1. CuMnSbS4 (space group Imma): r2SCAN saturation magnetic polarisation Js 0.33 T, P(EF) 34 %
2. PbV₄Se₈ (space group C2/m): r2SCAN saturation magnetic polarisation Js 0.22 T, P(EF) 97 %